Computed values

Calculations on zinc silicate-III with r²SCAN yield a cell volume (28 atoms) of 346.4 Å³.

With r²SCAN, we obtain for monoclinic Na₂ReO₃ in C2/m a unit-cell volume of 272.9 Å³, a number of atoms in the cell of 24 and a volume per atom of 11.37 Å³.

Calculations on Ba4SbTe2F7 in R3m with HSE06+D3 yield a cell volume V (hexagonal axes) of 961.0 Å³ and a number of formula units Z of 3.

With SevenNet-l3i5 (machine-learned potential), we obtain for trigonal Nb₄BPTe₂ in P3̄m1 a unit cell volume of 146.8 Å³ and a number of atoms in the cell of 8.